First-principles data

At the PBEsol level, B19 WIr shows a magnetic moment of 0.00 μB per formula unit. According to r2SCAN+rVV10, orthorhombic La2NiSnS6 (Pmn2_1) has a total magnetic moment of 0.00 μB/formula unit. According to r2SCAN, tetragonal LiTlSe (P4/nmm) has a net magnetic moment of 0.00 μB per formula unit. According to PBEsol, tetragonal MnFePd3Ni3 (P4mm) (remark: another spin order may be lower) has a total magnetic moment of 9.29 μB per formula unit. According to PBEsol, monoclinic Cs2CuAgCrTe4 (Cm) (remark: another spin order may be lower) has a magnetic moment of 2.75 μB per formula unit. At the r2SCAN level, V3MoC4 (P63/mmc) (remark: the magnetic order is undecided) shows a total spin moment per formula unit of 0.41 μB. At the r2SCAN+rVV10 level, monoclinic Na3TlPa2Se6 (C2/m) shows a M_tot of 0.00 μB per formula unit. At the r2SCAN level, GdPd4 (I4/m) (remark: the magnetic order is undecided) shows a magnetic moment of 7.15 μB/formula unit.